Simulation summary

## Co7 Ge6 Ti4 (Im-3m, #229)
PBEsol results
cell volume V: 433.8 Å³
number of atoms in the cell: 34

## La3NiAs5 (P63/mcm)
r2SCAN results
cell volume V (Z = 2): 411.7 Å³